r²SCAN+rVV10 predicts that Nd2Pd3Sb4 (Cmce) has an E_form of -0.86 eV atom⁻¹.

r2SCAN predicts that Hf4C2S (R-3m, rhombohedral) has an E_form of -1.14 eV atom⁻¹.

r2SCAN gives La2Cu2In3 (C2/m) an E_form of -0.42 eV atom⁻¹.

r2SCAN gives Ca2MgPt4Ga3 (P-4m2, tetragonal) an E_form of -0.95 eV atom⁻¹.

r2SCAN predicts that Zr4C3 (C2/m, monoclinic) has an E_form of -0.93 eV atom⁻¹.

r2SCAN gives Ba2AlOsO6 (Fm-3m, cubic) an E_form of -2.55 eV atom⁻¹.

Experimentally, FeAl3 (C2/m) has a formation enthalpy of -27 kcal/mol (298 K). r2SCAN gives FeAl3 (P4/mmm, tetragonal) an E_form of -0.11 eV atom⁻¹.

PET-OMat-S (machine-learned potential) predicts that YZn2Al (Amm2, orthorhombic) has an E_form of -0.40 eV atom⁻¹.

r2SCAN gives ordered Zr0.25Ti1.75N (Imm2, orthorhombic) an E_form of -1.43 eV atom⁻¹.

HSEsol gives CuAu-type NbIr an E_form of -0.65 eV atom⁻¹.

r2SCAN predicts that an atomically thin sheet of ordered MoS0.5Te1.5 (C2/m, monoclinic) (1 layer) (remark: doubtful: it includes the strain energy of another functional's geometry) has an E_form of -0.43 eV atom⁻¹.

r²SCAN+rVV10 gives TaV3Te8 (R-3m, rhombohedral) an E_form of -0.45 eV atom⁻¹.

r²SCAN+U predicts that PbIn2NpBr8 (P2/m, monoclinic) has an E_form of -1.17 eV atom⁻¹.

r²SCAN+U gives BaCr2O6 (Cmcm, orthorhombic) an E_form of -2.28 eV atom⁻¹.

HSE06 predicts that CsKLiSb (P2_1/m, monoclinic) (remark: doubtful: it includes the strain energy of another functional's geometry) has an E_form of -0.54 eV atom⁻¹.

PBEsol predicts that ordered Mg0.75Zn0.25Se0.75Te0.25 (Pm, monoclinic) has an E_form of -0.99 eV atom⁻¹.

r²SCAN+rVV10 predicts that Cs2PdPo2 (Immm, orthorhombic) has an E_form of -0.81 eV atom⁻¹.

TM predicts that L12 Mn3Ge has an E_form of -0.18 eV atom⁻¹.

r2SCAN gives huntite-type PrGa3(BO3)4 an E_form of -2.58 eV atom⁻¹.

r²SCAN+rVV10 gives AlSn3Sb3 (P3m1, trigonal) an E_form of -0.06 eV atom⁻¹.

PBEsol gives Fe5Co3NiPd (Cm, monoclinic) an E_form of 0.05 eV atom⁻¹.

HSE06 predicts that Li2NiGeO4 (C2/m) has an E_form of -1.87 eV atom⁻¹.

r²SCAN+rVV10 gives Na2CaRuCl8 (P2/m) an E_form of -1.70 eV atom⁻¹.

r2SCAN predicts that VPt6Al (P4/mmm, tetragonal) has an E_form of -0.64 eV atom⁻¹.